Simulation summary

GGA-PBEsol run on RbKSe5 in Cm, no. 8 finished: lowest optical phonon at the zone centre (negative if imaginary) = 49.55 cm⁻¹
r²SCAN run on YCuSnSe2S in Cc, no. 9, +1.2% biaxial strain parallel to (100) finished: lowest optical phonon at the zone centre (negative if imaginary) = 48.05 cm⁻¹, mean electronic relative permittivity = 8.651, long-wavelength refractive index (mean over directions) = 2.941
PET-MAD-S 1.6+D3(BJ) (machine-learned potential) run on FrK2AgAu2P2 in C2/m, no. 12 finished: lowest optical phonon at the zone centre (negative if imaginary) = 31.95 cm⁻¹
MACE-MPA-0 (machine-learned potential) run on K2CrO2 in P-3m1, no. 164 finished: lowest optical phonon at the zone centre (negative if imaginary) = -81.28 cm⁻¹
GGA-PBEsol run on PbSnTe2 in R3m, +2.4% uniaxial strain along [1-100] finished: lowest optical phonon at the zone centre (negative if imaginary) = 50.89 cm⁻¹
r2SCAN+D3(BJ) run on CuBC4N4 (copper(I) tetracyanoborate) in P-43m, no. 215, +1.2% biaxial strain parallel to (111) finished: lowest optical phonon at the zone centre (negative if imaginary) = 80.21 cm⁻¹, mean electronic relative permittivity = 3.129, long-wavelength refractive index (mean over directions) = 1.769, birefringence (extraordinary less ordinary index) = -0.018
r²SCAN run on MgPbSeS in I41md, no. 109, with the lattice vectors of MgCdSeS finished: lowest optical phonon at the zone centre (negative if imaginary) = 44.35 cm⁻¹
rVV10 run on ordered MoS0.5Se1.5 in P-3m1, no. 164 finished: lowest optical phonon at the zone centre (negative if imaginary) = -231.3 cm⁻¹